DFT results

At the r2SCAN+rVV10 level, AgSb2F12 (P-1) shows a mean phonon frequency ⟨ω⟩ for Ag atoms of 145 cm-1, a mean phonon frequency ⟨ω⟩ for Sb atoms of 238 cm-1 and a mean phonon frequency ⟨ω⟩ for F atoms of 320 cm-1.